* Li3BiO4 (I-43m), on the lattice of Li3NbO4: DFT (r2SCAN) bulk modulus B0 136 GPa
* MnTaO4 (C2/m), at 300 K: r2SCAN+U cubic-to-harmonic force ratio in percent at classical thermal displacements 14, four-phonon percentage of the total scattering rate of heat-carrying phonons 6, percentage contribution of tunneling to thermal conductivity 6
* Mg6InBi5 (P-1): PET-MAD-S 1.6 (machine-learned potential) formation energy per atom -0.15 eV per atom
* ordered K3Zn0.5Cd0.5H5 (I-42m), +2% biaxial strain in the (001) plane: HSE06@PBE theoretical direct band gap 4.707 eV
* RhPtNi2(110) (P4mm), 3.8 Å film: DFT (PBEsol) density of states N(E) averaged over approximately EF ± 0.2 eV 2.054 states/eV per atom, spin polarization around the Fermi energy -29.25 %, maximum atom-resolved spin moment 0.783 Bohr magnetons
* NiTeSe2 (R-3m): DFT (r2SCAN) maximum spin moment within an atomic sphere 0.71 Bohr magnetons
* alpha-Ta5Si3 (I4/mcm): MACE-MPA-0 (a learned potential that was trained on PBE), at its own relaxed structure and not DFT's formation energy per atom -0.62 eV per atom; vs experimental value: formation enthalpy -335 kJ/mol (298 K)
* TiSiP (P4/nmm): GAM (remark: without LO-TO splitting) top zone-centre optical mode 587 cm-1
* ZrPtZn (Cmcm): DFT (PBEsol) electron-phonon resistivity at 300 K 36.1 μΩ cm
* ordered Zr0.5Ti0.5Fe (P4/mmm): hybrid DFT (HSE06) lowest zone-center optical phonon frequency (negative if imaginary) 134.2 cm-1
* Pa2Sn2Se7 (Imm2): r2SCAN+rVV10 formation energy per atom -1.10 eV per atom
* Sc3TiTa4C8(01-12) (R-3m), slab: large: DFT (r2SCAN) E_ads(H) from r2SCAN -0.64 eV
* In2GaAsPSb (Cm), +2.25% shear strain between [100] and [010]: SOGGA lowest zone-center optical phonon frequency (negative if imaginary) 43.40 cm-1
* ordered Ir2NiAl0.5In2.5 (I4/mmm): r2SCAN-L mean atomic volume 16.0 Å³ per atom
* Al2TeO6 (P42/mnm), electrons: r2SCAN + SOC Seebeck coefficient S at room temperature and doping concentration 1e+18 cm⁻³ -393 uV/K, Seebeck coefficient S at room temperature and doping concentration 1e+19 cm⁻³ -203 uV/K, Seebeck coefficient S at room temperature and doping concentration 1e+20 cm⁻³ -64 uV/K
* c-BN(110) on top of cadmium telluride (110): r2SCAN+rVV10 with HSE06 band edges ΔEv (BN relative to CdTe) -2.11 eV, ΔEc (BN relative to CdTe) 2.39 eV
* BaMn3O6 (C2/m): r2SCAN+U worst-axis resistivity scaling figure of merit ρ0 × λ 546 ×10⁻¹⁶ Ω m², spin polarisation of the current 100 %
* Cu3Sb (I4/mmm): DFT (r2SCAN) in-plane ρλ product 8.159 10⁻¹⁶ Ω m², ρ0λ along c 8.192 10⁻¹⁶ Ω m²
* SrBi6O4(PO4)4 (P-1), missing Bi atom (VBi), site 2i at 0.33 0.13 0.51, in the growth that favours it most: r2SCAN with HSE06 band edges (remark: further charges may be stable) defect formation energy ΔHD,q (q = +2, EF = EV) 2.63 eV, defect formation energy ΔHD,q (q = +1, EF = EV) 3.20 eV, defect formation energy ΔHD,q (q = 0, EF = EV) 5.14 eV, defect formation energy ΔHD,q (q = -1, EF = EV) 6.93 eV, defect formation energy ΔHD,q (q = -3, EF = EV) 8.81 eV
* C13H8N4S4 (C2/c): r2SCAN + SOC r²SCAN energy gap with spin-orbit interaction 2.50 eV
* Dion–Jacobson CsBa2Ta3O10, Ti incorporated on the Ta sublattice (TiTa), site 1d at 0.5 0.5 0.5, in the growth that favours it most: r2SCAN with HSE06 band edges (remark: further charges may be stable) defect formation energy ΔHD,q (q = 0, EF = EV) 1.25 eV, defect formation energy ΔHD,q (q = -1, EF = EV) 2.22 eV
* Na3Li3CoF8 (C2/m): r2SCAN+U shifted to the HSE06 gap threshold energy for direct absorption of 1 per micrometer 7.08 eV, theoretical excess of the optical onset over the energy gap 2.11 eV, threshold energy for direct absorption of 10 per micrometer 9.01 eV, direct contribution to the absorption coefficient at 589 nm 0.00 per μm, theoretical maximum power conversion efficiency of a 0.5 μm thick solar cell from direct absorption 0.0 %
* Ta2MoOs (Fm-3m): DFT (r2SCAN) Fermi velocity (RMS average) 6.70 10⁵ m/s, a-axis plasma frequency 4.27 eV, unscreened plasma frequency along b 4.27 eV, c-axis plasma energy ħω_p 4.27 eV
* Y6BSe3S2 (C2/m): DFT (r2SCAN) g(EF) 0.35 per eV per atom